Compound  Space group  Method  Result
MoClF2  Imma  r2SCAN  net magnetic moment 0.00 μB per formula unit
Os2FeSn  Fm-3m  r2SCAN  total spin moment per formula unit 4.28 μB